Computed values

At the r2SCAN+rVV10 level, MnInAlTe4 (I-4) shows a hull distance of 0.0 meV per atom, an E_coh of 3.35 eV atom⁻¹, a density ρ of 5.06 g/cm^3 and a DFT+SOC formation energy of -0.502 eV atom⁻¹.
At the r2SCAN+rVV10 level, SrCeAg2Br8 (P-1) shows a hull distance of 55 meV per atom, an E_coh of 3.48 eV atom⁻¹ and a density ρ of 4.71 g/cm^3.